First-principles data

* Y4GeSe3 (space group I4/mmm, no. 139): r2SCAN (remark: metallic, and in good metals electrons carry most of the heat) K/G 1.56, speed of sound (longitudinal) 5.08 km s⁻¹, transverse sound velocity 2.99 km s⁻¹, vm 3.31 km s⁻¹, TD 340 K, minimum lattice thermal conductivity κ_min 0.73 W m⁻¹ K⁻¹